Formula  Functional  Remark  Harmonic heat capacity (100 K) [J/(g K)]  Harmonic heat capacity (150 K) [J/(g K)]  Harmonic heat capacity (200 K) [J/(g K)]  Harmonic heat capacity (250 K) [J/(g K)]  Harmonic heat capacity (300 K) [J/(g K)]  Harmonic heat capacity (400 K) [J/(g K)]
amorphous Ni48B29P23  r2SCAN meta-GGA  a learned potential made the glass  0.245  0.358  0.435  0.487  0.523  0.569